Simulation summary

Calculations on NiTi2 (Fd-3m) with r2SCAN (remark: the magnetic order is undecided) yield a magnetic moment of 0.27 μB/formula unit.

Calculations on AgF6NiRb2 (Fm-3m) with WC yield a net magnetic moment of 1.0 μB per formula unit.

With PBEsol, we obtain for S4Se6Ti2V3 (P3m1) (remark: another spin order may be lower) a magnetic moment of 1.80 μB/formula unit.

With r2SCAN, we obtain for BiCa2NSr (Pmma) a net magnetic moment of 0.00 μB/formula unit.

With r2SCAN, we obtain for Be4Cu3Ni (Im-3m) a total magnetic moment per formula unit of 0.00 μB.

With r2SCAN+rVV10, we obtain for EuCO3 (R32) a total magnetic moment of 7.0 μB per formula unit.

Calculations on FeNi2Ge (P4/mmm) with LDA (remark: not the ground state) yield a net magnetic moment of 2.30 μB per formula unit.

Calculations on Pb2HgF6 (P31c) with PBEsol yield a magnetic moment of 0.00 μB per formula unit.